First-principles data

DFT-r2SCAN predicts that Na4MoO2N2 (#2) has an electron Fröhlich parameter αe of 2.83, a polaron binding energy E_pol (electron) of 148 meV, an electron-polaron mass m_pol of 1.6 m_0, a Fröhlich polaron coupling constant for holes of 9.01 and an average LO phonon energy of 50 meV.
DFT-r2SCAN gives CoNiAl2 (#8) (with the lattice vectors of PtNiAl2) an average nearest-neighbour interatomic distance of 2.539 angstrom and a mean bond length between the Co site and its 13 nearest neighbours of 2.728 angstrom.